Computed values

At the HSE06 with spin–orbit coupling level, positive charge carriers (holes) in In2Te2S (space group I41md, no. 109) shows a Seebeck coefficient at 300 K (doping 1e+18 per cm³) of 454 μV/K, a Seebeck coefficient at 300 K (doping 1e+19 per cm³) of 270 μV/K, a Seebeck coefficient at 300 K (doping 1e+20 per cm³) of 143 μV/K and a Seebeck coefficient at 300 K (doping 1e+21 per cm³) of 63 μV/K.

At the HSE06+D3(BJ) level, a free-standing 2D crystal of HfNbSn2S8 (space group Pm, no. 6) (thickness 1 layer) (remark: doubtful: it includes the strain energy of another functional's geometry) shows a formation energy of -0.89 eV/atom.